DFT results

Ru$_{3}$Sc$_{3}$Ge$_{2}$Si (space group P$\bar{6}$2m) by r2SCAN => plasma energy 2.69 eV, RMS Fermi velocity 4.19 ×10⁵ m/s, ρλ 31.5 ×10⁻¹⁶ Ω m², minimum plasma frequency 0.70 eV, largest intraband plasma frequency 4.55 eV, resistivity × MFP along the best axis 11.1 ×10⁻¹⁶ Ω m²
Sn$_{2}$GaAu$_{3}$ (space group I4/mmm) by r2SCAN => spectral position of the reflectivity minimum 670 nm, reflectivity at the dip wavelength 79 %
zinc-blende cobalt(II) oxide by HSE06 => calculated minimum vertical gap between the valence and conduction bands 2.49 eV
Rh$_{6}$Y$_{5}$La (space group Immm) by r2SCAN => V/N 20.4 A^3/atom
FrHPo (space group Amm2) by r²SCAN+rVV10 => hydrogen 1s occupation number per atom 1.0, occupied H 1s band center relative to the Fermi level -7.61 eV, polonium 6p occupation number per atom 4.7, occupied Po 6p band center relative to the Fermi level -1.26 eV
FeMnWTi (space group F$\bar{4}$3m) by r2SCAN => average Bader charge of Ti 1.35 e, average Bader charge of W -0.21 e, average Bader charge of Mn -0.53 e, average Bader charge of Fe -0.60 e
InGa6Sn2 (space group C2/m) by r2SCAN => gallium 4p occupation number per atom 2.0, occupied Ga 4p band center relative to the Fermi level -3.74 eV, tin 5s occupation number per atom 1.4, occupied Sn 5s band center relative to the Fermi level -6.97 eV, tin 5p occupation number per atom 2.3, occupied Sn 5p band center relative to the Fermi level -3.20 eV
Ga$_{2}$Cu$_{2}$TeSe$_{3}$ (space group C2) by HSE06+SOC => σ/τ (undoped, best-conducting axis, 900 K) 0.0023 ×10¹⁸ per Ω m s, undoped σ/τ along the second-best conducting axis at 900 K 0.0022 ×10¹⁸ per Ω m s, σ$_{3}$/τ (undoped, 900 K) 0.0021 ×10¹⁸ per Ω m s
potassium niobate (space group P4mm), sheared by +3.6% between the [110] and [001] axes by r2SCAN (remark: doubtful) => direction-averaged hole mass m$_{h}$ (harmonic mean) 1.503 m_e
ZnMgCs$_{2}$STe$_{2}$ (space group Cm) by PET-OMAD-S (machine-learned potential) => arithmetic mean of the Voigt and Reuss shear moduli 10.78 GPa, VRH-averaged elastic modulus E 27.29 GPa, Poisson's ratio ν$_{H}$ in the Hill approximation 0.265, isotropic aggregate V$_{P}$ 2.742 km/s, polycrystalline shear wave velocity 1.550 km/s, Debye temperature from elastic constants 158.5 K
SrBaTe$_{2}$ (space group P4/mmm) by r2SCAN => r²SCAN energy gap without spin-orbit interaction 2.02 eV
Pt4AgZn3 (space group I4/mmm) by rMS-RPBEl => electronic density of states near the Fermi level (within about 0.2 eV) 0.270 states/eV per atom